First-principles data

| compound | space group | theory | remark | result |
|---|---|---|---|---|
| Sc3Rh2Sn | P4/mmm | r2SCAN meta-GGA | - | convex hull distance ΔE_hull 63 meV per atom; atomization energy per atom 5.26 eV/atom; DOS at the Fermi level 0.38 per eV per atom; bare electronic specific heat coefficient γ 5.40 mJ/(mol K²); D_calc 6.81 g/cm³; ΔEf with SOC -0.890 eV/atom |
| orthorhombic Cr2MnAuN | Pmm2, #25 | r2SCAN meta-GGA | - | convex hull distance ΔE_hull 12 meV per atom; atomization energy per atom 4.15 eV/atom; DOS at the Fermi level 0.26 per eV per atom; bare electronic specific heat coefficient γ 3.00 mJ/(mol K²); D_calc 9.45 g/cm³; ΔEf with SOC -0.484 eV/atom |
| orthorhombic Sc6Ni2Si | Immm, #71 | r2SCAN meta-GGA | - | convex hull distance ΔE_hull 39 meV per atom; atomization energy per atom 4.66 eV/atom; DOS at the Fermi level 0.68 per eV per atom; bare electronic specific heat coefficient γ 14.49 mJ/(mol K²); D_calc 3.97 g/cm³ |
| triclinic Mg4InGa2 | P1, #1 | r2SCAN meta-GGA | - | convex hull distance ΔE_hull 77 meV per atom; atomization energy per atom 2.21 eV/atom; DOS at the Fermi level 0.32 per eV per atom; bare electronic specific heat coefficient γ 5.32 mJ/(mol K²); D_calc 3.96 g/cm³ |
| tetragonal IrPtAl2 | P4/mmm, #123 | r2SCAN meta-GGA | - | convex hull distance ΔE_hull 89 meV per atom; atomization energy per atom 5.98 eV/atom; DOS at the Fermi level 0.29 per eV per atom; bare electronic specific heat coefficient γ 2.76 mJ/(mol K²); D_calc 13.16 g/cm³; ΔEf with SOC -0.952 eV/atom |
| monoclinic Pd8Cu2Au3 | P2/m, #10 | r2SCAN meta-GGA | - | convex hull distance ΔE_hull 92 meV per atom; atomization energy per atom 3.91 eV/atom; DOS at the Fermi level 1.03 per eV per atom; bare electronic specific heat coefficient γ 31.5 mJ/(mol K²); D_calc 12.98 g/cm³; ΔEf with SOC -0.004 eV/atom |
| tetragonal Zr2Pd9Sn | P4/mmm, #123 | r2SCAN meta-GGA | - | convex hull distance ΔE_hull 0.0 meV per atom; atomization energy per atom 5.03 eV/atom; DOS at the Fermi level 0.17 per eV per atom; bare electronic specific heat coefficient γ 4.7 mJ/(mol K²); D_calc 10.9 g/cm³; ΔEf with SOC -0.731 eV/atom |
| orthorhombic Ti3MoC3 | Cmcm, #63 | r2SCAN meta-GGA | - | convex hull distance ΔE_hull 81 meV per atom; atomization energy per atom 6.83 eV/atom; DOS at the Fermi level 0.28 per eV per atom; bare electronic specific heat coefficient γ 4.69 mJ/(mol K²); D_calc 5.81 g/cm³ |
| tetragonal Mg3ZrCd4 | P4/mmm, #123 | r2SCAN meta-GGA | - | convex hull distance ΔE_hull 4 meV per atom; atomization energy per atom 2.01 eV/atom; DOS at the Fermi level 0.35 per eV per atom; bare electronic specific heat coefficient γ 6.64 mJ/(mol K²); D_calc 6.11 g/cm³ |
| Zr6InGa | P4/mmm | r2SCAN meta-GGA | - | convex hull distance ΔE_hull 25 meV per atom; atomization energy per atom 5.24 eV/atom; DOS at the Fermi level 0.68 per eV per atom; bare electronic specific heat coefficient γ 12.88 mJ/(mol K²); D_calc 7.10 g/cm³ |
| orthorhombic Sr2NiPdIn4 | Amm2, #38 | r2SCAN meta-GGA | - | convex hull distance ΔE_hull 26 meV per atom; atomization energy per atom 3.30 eV/atom; DOS at the Fermi level 0.40 per eV per atom; bare electronic specific heat coefficient γ 7.60 mJ/(mol K²); D_calc 6.88 g/cm³ |
| monoclinic Y6CuS5 | C2/m, #12 | r2SCAN meta-GGA | - | convex hull distance ΔE_hull 0.0 meV per atom; atomization energy per atom 5.56 eV/atom; DOS at the Fermi level 0.35 per eV per atom; bare electronic specific heat coefficient γ 10.0 mJ/(mol K²); D_calc 4.86 g/cm³ |
| cubic HoTl | Pm-3m, #221 | r2SCAN meta-GGA | 4f levels left out | convex hull distance ΔE_hull 18 meV per atom; DOS at the Fermi level 0.71 per eV per atom; bare electronic specific heat coefficient γ 3.32 mJ/(mol K²); D_calc 11.63 g/cm³; ΔEf with SOC -0.479 eV/atom |
| orthorhombic NiRh2Se2 | Ibam, #72 | r2SCAN meta-GGA | - | convex hull distance ΔE_hull 72 meV per atom; atomization energy per atom 4.39 eV/atom; DOS at the Fermi level 0.39 per eV per atom; bare electronic specific heat coefficient γ 4.55 mJ/(mol K²); D_calc 9.32 g/cm³ |
| tetragonal ThSbSe | P4/nmm, #129 | r2SCAN+rVV10 | - | convex hull distance ΔE_hull 26 meV per atom; atomization energy per atom 5.42 eV/atom; DOS at the Fermi level 0.43 per eV per atom; bare electronic specific heat coefficient γ 3.06 mJ/(mol K²); D_calc 9.02 g/cm³; ΔEf with SOC -1.462 eV/atom |
| monoclinic Sc4Ta2In3N3 | C2/c, #15 | r2SCAN meta-GGA | - | convex hull distance ΔE_hull 72 meV per atom; atomization energy per atom 5.62 eV/atom; DOS at the Fermi level 0.25 per eV per atom; bare electronic specific heat coefficient γ 7.0 mJ/(mol K²); D_calc 7.89 g/cm³; ΔEf with SOC -1.152 eV/atom |